We ran r2SCAN on KLuO2 (No. 166) (evaluated at temperature T = 300 K) and found that its median free path ℓ of the phonons that carry heat is 35 nm, its v_median of heat-carrying phonons is 2.9 km s⁻¹ and its median phonon scattering time for heat-carrying modes is 10 ps.